DFT results

Formula, Space group, Case, Method, Remark, Result, experiment
trigonal BaMgAu2Zn2(10-10), P-3m1, "top layer AuZn, then BaMg", DFT (r2SCAN), -, outer atoms move out from slab middle (Au) -0.26 Å; outer atoms move out from slab middle (Zn) -0.10 Å, -
cubic RbBH4, F-43m, -, DFT (r2SCAN), -, formation energy -0.45 eV per atom, RbBH4 (Fm-3m): formation enthalpy -246 kJ/mol (298 K)
Ge2Sb2Se5, P-3m1, -, r²SCAN+SOC, "The undoped crystal's own electrons and holes change the coefficient by 10 μV/K or more up to 10²⁰ per cm³ at 300 K, up to 10²⁰ at 600 K and up to 10²⁰ at 900 K, and the second set's often at heavier doping and lower temperature too. Those values, of which some even have their sign reversed, hang on the overlap, and on giving electrons and holes the same relaxation time. r2SCAN can close a real gap. HSE06 gives these bands no gap", "undoped Seebeck coefficient (a, 300 K) 18 μV/K; undoped Seebeck coefficient (a, 900 K) -25 μV/K; undoped Seebeck coefficient (c, 300 K) -58 μV/K; undoped Seebeck coefficient (c, 600 K) -60 μV/K; undoped Seebeck coefficient (c, 900 K) -42 μV/K", -
monoclinic Te2AsPS, C2/m, -, r²SCAN+D3(BJ), -, shear modulus (Hill average) 24.39 GPa; Young's modulus (Hill average) 60.15 GPa; highest zone-centre vibration of the computed cell 301.8 cm⁻¹; Poisson's ratio (Hill average) 0.233, -